DFT results

Q: What does r²SCAN give for Sr3Al2P4 [C2/c] (calculated at 600 K)?
A: The lattice thermal conductivity κ_L in the a direction is 1.4 W/mK, the lattice contribution to the b-axis thermal conductivity is 1.4 W/mK and the κ_lat (c axis) is 1.2 W/mK.

Task: estimate the r²SCAN result for SmRh3 [P63/mmc].
Answer: spectral extent of optical hyperbolicity 0.00 eV and mean ε2 over 800–2500 nm (interband only, no Drude term) 56

Q: What does r2SCAN+rVV10 give for InSn2Bi [I4/mmm]?
A: The real part ε_1 of the complex permittivity for 633 nm light is -34 and the imaginary part of the relative permittivity at 633 nm is 14.

Q: What does r²SCAN give for Hf4In2BN [P-3m1]?
A: The B quadrupolar coupling constant C_Q (absolute value) is 0.288 MHz, the B NQR frequency ν_NQR (highest line) is 0.144 MHz, the electric field gradient (EFG) V_zz at nitrogen nuclei is -0.82 ×10²¹ V/m², the (V_xx − V_yy)/V_zz at the N site is 0.00, the N quadrupolar coupling constant C_Q (absolute value) is 0.407 MHz and the N NQR frequency ν_NQR (highest line) is 0.305 MHz.

Task: estimate the r2SCAN+U+rVV10 shifted to the HSE06 gap result for potassium hexachloromolybdate(IV) [C2/m].
Answer: calculated absorption edge offset above E_g 0.22 eV, direct absorption edge (α = 10 μm⁻¹) 2.52 eV, absorption coefficient at 589 nm from direct transitions 0.0054 per μm and ideal solar cell efficiency for a 0.5 μm thick absorber with direct absorption only 14.5 %

Q: What does r²SCAN give for Ba2BiAlO6 [Fm-3m]?
A: The formation energy from the elements is -2.45 eV atom⁻¹.

Q: What does HSE06 give for Li2BaGa2O2N2 [P42/m] (temperature: 300)?
A: The maximum directional lattice thermal conductivity κ_lat at T = 300 K (BTE with HSE06 force constants) is 8.96 W/mK, the isotopically pure mean κ_L at 300 K (HSE06, BTE) is 5.07 W/mK, the four-phonon scattering rate normalized to the total rate for heat-carrying phonons at 300 K (BTE at the HSE06 level) is 7.0 %, the Λ_50 at 300 K (phonon BTE, HSE06) is 25.6 nm, the lattice contribution to the a-axis thermal conductivity at 300 K (HSE06 + BTE) is 3.02 W/mK and the lattice thermal conductivity κ_b at 300 K from HSE06 BTE calculations is 3.02 W/mK.

Q: What does r²SCAN give for Zr2Rh2In3 [C2/m]?
A: The distance between the nearest rhodium and indium atoms is 2.68 Å and the distance between the nearest zirconium and rhodium atoms is 2.71 Å.

Q: What does r2SCAN + spin-orbit coupling give for mobile holes (h⁺) in alpha-ThSi2-type strontium disilicide (remark: The undoped crystal's own electrons and holes change the coefficient by 10 μV/K or more up to 10²¹ per cm³ at 300 K, up to 10²¹ at 600 K and up to 10²¹ at 900 K, and the second set's often at heavier doping and lower temperature too. Those values, of which some even have their sign reversed, hang on the overlap, and on giving electrons and holes the same relaxation time. r2SCAN can close a real gap. HSE06 gives these bands no gap)?
A: The S at carrier concentration 1e+18 cm⁻³ and T = 900 K is -3 μV K⁻¹, the S at carrier concentration 1e+19 cm⁻³ and T = 900 K is -3 μV K⁻¹, the S at carrier concentration 1e+20 cm⁻³ and T = 900 K is -2 μV K⁻¹ and the S at carrier concentration 1e+21 cm⁻³ and T = 900 K is -1 μV K⁻¹.

Task: estimate the the RPA on the bulk modulus (on r2SCAN's orbitals) result for CaAu [Cmcm].
Answer: random phase approximation (RPA) bulk modulus B 53 GPa

Q: What does r2SCAN+rVV10 give for Ca6PdSi2 [P-62m]?
A: The plasma energy along the a direction is 1.18 eV, the unscreened plasma frequency along b is 1.18 eV, the plasma energy along the c direction is 2.03 eV and the largest plasma energy ħω_p along any direction is 2.03 eV.

Task: estimate the r²SCAN result for the (110) surface plane of Cs3PdPb4 [Pmmn].
Answer: E_surf 0.18 J m-2

Task: estimate the r2SCAN+rVV10 result for LaHICl [P63mc].
Answer: electric field gradient (EFG) V_zz at chlorine nuclei -0.31 ×10²¹ V/m², (V_xx − V_yy)/V_zz at the Cl site 0.00, Cl quadrupolar coupling constant C_Q (absolute value) 0.603 MHz and Cl NQR frequency ν_NQR (highest line) 0.301 MHz

Task: estimate the r²SCAN result for D022 Pd3In.
Answer: cell volume per atom 16.1 Å³/atom

Q: What does r2SCAN with HSE06 band edges give for Al on Sn's site in AgSnO(PO4) [C2/c] (remark: further charges may be stable)?
A: The (0/−1) charge transition level above the VBM is 1.50 eV and the (0/−1) charge transition level below the CBM is 1.69 eV.

Task: estimate the r²SCAN result for the (101) surface plane of Y3PtGe2 [Pnma].
Answer: WF 3.00 eV

Task: estimate the r²SCAN result for the (112) surface plane of RhPt3 [I4/mmm].
Answer: E_surf 1.78 J m-2

Q: What does r²SCAN give for Ti2NiAl [I4/mmm]?
A: The real part ε_1 of the complex permittivity for 633 nm light is 3.5 and the imaginary part of the relative permittivity at 633 nm is 18.

Q: What does r2SCAN+rVV10 shifted to the HSE06 gap give for LaCuPI [R-3m]?
A: The n_o(589 nm) is 3.96 and the RI at 589 nm (along c) is 3.76.

Task: estimate the r2SCAN+rVV10 result for C3H6N8O6 [P-1].
Answer: calculated min. direct gap 2.130 eV

Task: estimate the r²SCAN result for HoIn3 [Pm-3m] (remark: 4f levels left out).
Answer: calculated E_g 0.00 eV

Q: What does B3LYP give for InSbF6 [C2/m] (+1.5% strain applied along the [100] axis)?
A: The calculated min. direct gap is 5.253 eV.

Q: What does r²SCAN give for ZnBeS2 [P-4m2]?
A: The slope of E_g versus pressure is -28.7 meV/GPa, the calculated band gap volume deformation potential is 2.51 eV, the calculated V(∂E_g^dir/∂V) is 1.63 eV and the bulk modulus is 87.4 GPa.

Q: What does r²SCAN give for Ag3GeSe2S2 [C2]?
A: The ε_2^inter(0.5 eV) is 18, the ε_2^inter(0.75 eV) is 10, the ε_2^inter(1 eV) is 5.5, the ε_2^inter(1.25 eV) is 2.6, the ε_2^inter(1.5 eV) is 1.2 and the ε_2^inter(2 eV) is 0.94.

Q: What does r2SCAN+D3 give for RhPt2 [P-3m1]?
A: The formation energy from the elements is -0.01 eV atom⁻¹.

Task: estimate the WC result for SnPbGe6Se6Te2 [Pm] (remark: doubtful: it includes the strain energy of another functional's geometry).
Answer: mixing energy relative to SnGe3Se3Te and PbGe3Se3Te in the R3m structure 0.242 meV per atom

Q: What does r2SCAN+rVV10 with HSE06 band edges give for a face-centered cubic Rh(111) contact to t-HfO2(101) (remark: this method failed a lab check: a barrier's change between two metals on one substrate)?
A: The n-type Schottky barrier height is 2.96 eV and the p-type Schottky barrier height is 3.35 eV.

Task: estimate the r2SCAN+rVV10 result for tetragonal TiH2(101) grown on hexagonal La(0001).
Answer: W_sep 2.02 J m-2, shortest nearest-neighbour distance across the interface 2.37 Å and ΔΦ (TiH2 relative to La) 0.71 eV

Q: What does r2SCAN+U give for the (010) surface of Ni2V2O7 [P21/c]?
A: The surface ionisation energy is 8.05 eV.

Q: What does HSE06 give for GaAlO3 [Pna21]?
A: The high-frequency relative permittivity is 3.34, the RI is 1.83, the birefringence magnitude is 0.029, the below-bandgap Fresnel reflectance is 0.086 and the electronic polarizability is 4.98 Å³ per formula unit.

Q: What does Meep, on r2SCAN give for Ta2MnAl3 [P63/mmc]?
A: The wire grid polarizer contrast ratio at 248 nm is 30.0 dB and the wire-grid transmittance T at λ = 248 nm is 45 %.

Q: What does r²SCAN give for Ba6PtAgIn [P312]?
A: The electric field gradient (EFG) V_zz at barium nuclei is -8.19 ×10²¹ V/m², the (V_xx − V_yy)/V_zz at the Ba site is 0.99, the Ba quadrupolar coupling constant C_Q (absolute value) is 46.8 MHz, the Ba NQR frequency ν_NQR (highest line) is 27.0 MHz, the electric field gradient (EFG) V_zz at silver nuclei is -1.14 ×10²¹ V/m² and the (V_xx − V_yy)/V_zz at the Ag site is 0.00.